First-principles data

| crystal | symmetry | method | result |
|---|---|---|---|
| Li₂ThTe₃ | C2/m | HSE06 | theoretical least direct gap 1.85 eV; theoretical band gap with spin-orbit coupling 1.67 eV; theoretical least direct gap with spin-orbit coupling 1.79 eV |
| MgIrPd₂B | P4/mmm | r2SCAN | permittivity at 633 nm (ε1) -0.72; permittivity at 633 nm (ε2) 28 |
| KDyS₂(101̄1) with a CuAlS₂(110) overlayer | - | r2SCAN+rVV10 | work of separation 0.55 J/m²; shortest distance across 2.27 Å; interface dipole 1.96 eV |
| CaMg₃₀MnO₃₂ | P4/mmm | r2SCAN+U | energy above hull 20 meV/atom; density 3.65 g/cm³ |